Calculated properties

BaAg$_2$SnSe$_4$ in I222; r2SCAN+rVV10; elastic shear modulus: 15.1 GPa; Young's modulus: 40.0 GPa; Poisson's ratio: 0.32; crystallographic density D$_x$: 5.89 g/cm³; bulk modulus of elasticity: 34.6 GPa; universal anisotropy index A^U: 0.55 [measured: density = 5.88 g/cm³ (orthorhombic, calculated from X-ray cell)]
AgAl$_3$As$_2$Se$_2$ in P-4m2, Al-site vacancy, Wyckoff position 2f (0.5, 0.5, 0.26); DFT-HSE06 (remark: further charges may be stable); transition level ε(+1/−2) measured from the VBM: 0.77 eV; transition level ε(+1/−2) measured down from the CBM: 1.29 eV; transition level ε(−2/−3) measured from the VBM: 1.27 eV; transition level ε(−2/−3) measured down from the CBM: 0.80 eV
CuGaTeS in Cc; DFT-HSE06; ΔE$_f$: -0.5 eV per atom
SrPdO(PO$_4$) in C2/c; DFT-r2SCAN; net magnetization: 0.0 Bohr magnetons per atom
HfZr2N3 in P-3m1, dilute Mo solute; DFT-PBEsol; solution energy of Mo on the Hf site: 0.17 eV; E$_{sol}$(Mo_Hf) at the solubility limit: 0.48 eV; change in supercell volume on replacing one hafnium atom with molybdenum: -3.0 Å³
IrPTe in Pca2$_1$; DFT-r2SCAN; r2SCAN band gap before spin-orbit correction: 0.94 eV
RbNa2SbO4 in I-42m; DFT-r2SCAN; energy above the convex hull: 48 meV per atom; E$_{coh}$: 3.84 eV per atom; crystallographic density D$_x$: 3.88 g/cm³; formation energy with SOC: -1.733 eV per atom
SmPO$_4$ in P2$_1$/c; DFT-r2SCAN; highest longitudinal-optic (LO) polar mode frequency: 1182 1/cm
ordered CdTe$_{0.25}$Se$_{0.75}$ in R3m, n-type conduction; r2SCAN + SOC (remark: The undoped crystal's own electrons and holes change the coefficient by 10 μV/K or more up to 10¹⁸ per cm³ at 600 K and up to 10¹⁹ at 900 K, and the second set's often at heavier doping and lower temperature too. Those values hang on the gap, and on giving electrons and holes the same relaxation time. r2SCAN usually makes a gap too narrow. HSE06 gives these bands a gap of 0.63 eV); peak thermoelectric power factor per relaxation time at 300 K: 1.1 ×10¹⁰ W/(m K² s); peak thermoelectric power factor per relaxation time at 600 K: 3.1 ×10¹⁰ W/(m K² s); peak thermoelectric power factor per relaxation time at 900 K: 5.7 ×10¹⁰ W/(m K² s)
In$_2$AlGaTe$_4$ in I-42m; evGW0@r2SCAN; calculated smallest direct gap: 0.577 eV
VPdCu in P4/nmm; DFT-r2SCAN; net magnetization: 0.2 Bohr magnetons per atom
Cs$_2$KSrPb$_2$Po(CO$_3$)$_2$F$_3$ in P3m1; HSE06 with spin-orbit coupling; conduction-band-edge spin splitting calculated with HSE06: 1441 meV; HSE06+SOC band gap: 0.15 eV; valence-band-edge spin splitting calculated with HSE06: 944 meV; difference between the minimum direct gap and the fundamental gap (HSE06+SOC): 0.00 eV; HSE06 VBM valley splitting: 944 meV
La$_{0.5}$Y$_{0.5}$ScO$_3$/LaAl$_{0.5}$Sc$_{0.5}$O$_3$ heterojunction on a (001) La$_{0.5}$Y$_{0.5}$ScO$_3$ substrate; a dielectric-dependent hybrid + SOC (remark: this method failed a lab check: barrier for electrons); conduction band offset (LaAl$_{0.5}$Sc$_{0.5}$O$_3$ relative to La$_{0.5}$Y$_{0.5}$ScO$_3$): -0.049 eV
CsHg$_8$ in I4/mmm; DFT-r2SCAN; net magnetization: 0.0 Bohr magnetons per atom
ZnTe in F-43m, defect pair of a Zn-site vacancy and the H interstitial; DFT-HSE06 (remark: v_Zn–H_i(-3) is lower with its parts further apart); transition level ε(−1/−3) measured from the VBM: 2.21 eV; transition level ε(−1/−3) measured down from the CBM: 0.03 eV
C$_6$H$_9$Br$_2$IN$_2$ in P-1; r2SCAN+rVV10; elastic constant C$_{24}$: 2.6 GPa; elastic constant C$_{25}$: 1.4 GPa; elastic constant C$_{26}$: 3.7 GPa; elastic constant C$_{34}$: -1.7 GPa; elastic constant C$_{35}$: -2.6 GPa; elastic constant C$_{36}$: 0.3 GPa
K$_3$Sr$_2$BiO$_6$ in C2/m; DFT-r2SCAN; electric field gradient V$_{zz}$ at Sr: 9.05 ×10²¹ V/m²; EFG asymmetry parameter η at the Sr site: 0.04; magnitude of the Sr quadrupole coupling constant: 66.8 MHz; highest-frequency Sr NQR line: 11.1 MHz; electric field gradient V$_{zz}$ at Bi: 4.03 ×10²¹ V/m²; EFG asymmetry parameter η at the Bi site: 0.34
YSc$_5$In$_2$ in Pbam; DFT-r2SCAN; local magnetic moment on Y: 0.30 μ_B; local magnetic moment on In: -0.07 μ_B
LaMoRuP$_2$ in I-4m2; DFT-r2SCAN; colour parameter L*: 74; a*: 1; b* coordinate in CIELAB colour space: -1; chroma C*: 1
RaCeAgSe$_3$ in Cmcm; r2SCAN+rVV10; Se 4p-band center vs. VBM (occupied states): -2.89 eV
BaAgInF$_6$ in P312, n-type conduction; r2SCAN + SOC; thermoelectric power (TEP) at 900 K with doping of 1e+18 per cubic centimetre: -569 uV/K; thermoelectric power (TEP) at 900 K with doping of 1e+19 per cubic centimetre: -371 uV/K; thermoelectric power (TEP) at 900 K with doping of 1e+20 per cubic centimetre: -184 uV/K
Ca$_2$Ge$_7$O$_{16}$ in P-4b2; DFT-HSE06; high-frequency dielectric constant ε$_∞$: 3.17; refr. index: 1.78; Δn: 0.000; below-gap reflectance: 0.079; electronic polarizability: 30.2 Å³ per formula unit
ordered Mg$_2$Sn$_{0.5}$Si$_{0.5}$ in R-3m; DFT-r2SCAN; average atomic basin volume of magnesium from Bader analysis: 7.6 Å³; average atomic basin volume of tin from Bader analysis: 57.7 Å³; average atomic basin volume of silicon from Bader analysis: 52.5 Å³
SrPtSbO$_6$ in P312, 600 K; DFT-r2SCAN (remark: metallic, and in good metals electrons carry most of the heat; the lattice part leaves out scattering by electrons, so may be too high); lattice thermal conductivity along the a axis within a single 100 nm grain: 2.7 W/m·K; lattice thermal conductivity along the b axis within a single 100 nm grain: 2.7 W/m·K; phonon thermal conductivity in the c direction inside one 100 nm grain: 1.3 W/m·K
Zn$_2$Cd$_3$S$_2$Te$_3$ in Imm2; PBEsol+D3; mean atomic volume: 27 Å³ per atom
CsKAu2Se2 in Amm2; DFT-HSE06; calculated smallest direct band-gap energy E$_g$,dir: 2.91 eV; calculated energy gap including spin-orbit interaction: 2.44 eV; calculated direct gap E$_g$,dir with spin-orbit coupling included: 2.81 eV
graphite (C) in P6$_3$/mmc; r2SCANh; lattice constant a: 2.451 Å; cell length c: 7.090 Å [measured: a = 2.46, c = 6.69 Å (graphite, 293 K)]
RbLi6IrO6 in R-3m, rhombohedral; DFT-r2SCAN; ΔE$_f$: -1.7 eV per atom
Sc$_3$MnPd$_2$ in Pmmm; DFT-r2SCAN; spontaneous magnetization: 0.33 T; spin polarization of the density of states at the Fermi level: -8 %
Ni$_7$GaB$_2$ in I4/mmm; DFT-r2SCAN; colour parameter L*: 81; a*: 0.00; b* coordinate in CIELAB colour space: 3; chroma C*: 3
Sc$_4$N$_2$Se$_3$ in C2/m; DFT-r2SCAN; Sc rms displacement from equilibrium along a, ⟨u_a²⟩^(1/2), at 298 K: 0.079 Å; b-axis RMS displacement of Sc at 298 K: 0.074 Å; rms thermal displacement of Sc atoms parallel to c at 298 K: 0.077 Å; N rms displacement from equilibrium along a, ⟨u_a²⟩^(1/2), at 298 K: 0.086 Å; b-axis RMS displacement of N at 298 K: 0.076 Å; rms thermal displacement of N atoms parallel to c at 298 K: 0.080 Å
WAgCu(100) surface in I4mm, thickness t = 10.9 Å; HSE12; WF: 4.3 eV